Computed values

| crystal | symmetry | functional | remark | result |
|---|---|---|---|---|
| C₁₀H₈CdN₆S₂ | Cmce | r²SCAN+rVV10 | - | phonon cut-off frequency ν_max 3211 cm⁻¹; average phonon frequency 971 cm⁻¹; Θ_D from the first moment of the phonon DOS 1862 K; largest phonon band gap 1061 cm⁻¹; phonon zero-point energy E_ZP 180.5 meV per atom; c_v at 298 K 0.778 kJ/(kg K) |
| PdCsTe | C2/m | r²SCAN+rVV10 | - | phonon cut-off frequency ν_max 233 cm⁻¹; average phonon frequency 90 cm⁻¹; Θ_D from the first moment of the phonon DOS 172 K; largest phonon band gap 27 cm⁻¹; phonon zero-point energy E_ZP 16.7 meV per atom; c_v at 298 K 0.200 kJ/(kg K) |
| Cu₃RbS₂ | C2/m | r2SCAN | - | phonon cut-off frequency ν_max 325 cm⁻¹; average phonon frequency 146 cm⁻¹; Θ_D from the first moment of the phonon DOS 281 K; largest phonon band gap 30 cm⁻¹; phonon zero-point energy E_ZP 27.2 meV per atom; c_v at 298 K 0.416 kJ/(kg K) |
| BeCdSe₂ | Cm | r2SCAN | - | phonon cut-off frequency ν_max 516 cm⁻¹; highest LO phonon frequency at Γ 516 cm⁻¹; average phonon frequency 210 cm⁻¹; Θ_D from the first moment of the phonon DOS 402 K; largest phonon band gap 129 cm⁻¹; phonon zero-point energy E_ZP 39.0 meV per atom |
| Sc₂Te₃ | Fddd | r²SCAN+rVV10 | may be too low, without LO-TO splitting | phonon cut-off frequency ν_max 265 cm⁻¹ |
| Ir₂S₃ | R3̄c | r2SCAN | - | phonon cut-off frequency ν_max 461 cm⁻¹; average phonon frequency 278 cm⁻¹; Θ_D from the first moment of the phonon DOS 533 K; largest phonon band gap 116 cm⁻¹; phonon zero-point energy E_ZP 51.7 meV per atom; c_v at 298 K 0.220 kJ/(kg K) |
| Al₂CaSb₂O₇ | R32 | r2SCAN | - | phonon cut-off frequency ν_max 992 cm⁻¹; highest LO phonon frequency at Γ 992 cm⁻¹; average phonon frequency 386 cm⁻¹; Θ_D from the first moment of the phonon DOS 741 K; largest phonon band gap 147 cm⁻¹; phonon zero-point energy E_ZP 71.8 meV per atom |
| ZrLa₂S₅ | Pnma | r2SCAN | - | phonon cut-off frequency ν_max 342 cm⁻¹; highest LO phonon frequency at Γ 342 cm⁻¹; average phonon frequency 193 cm⁻¹; Θ_D from the first moment of the phonon DOS 370 K; largest phonon band gap 0 cm⁻¹; phonon zero-point energy E_ZP 35.9 meV per atom |